Simulation summary

r2SCAN+rVV10 gives ThIBr3 (C2/m) an ionization potential (IP) of the isolated layer of 7.25 eV, a χ (monolayer) of 3.91 eV, a vertical distance between the top and bottom atoms of a layer of 5.26 Å, an interlayer spacing in the crystal of 7.38 Å and a minimum interatomic separation between neighbouring layers of 3.90 Å.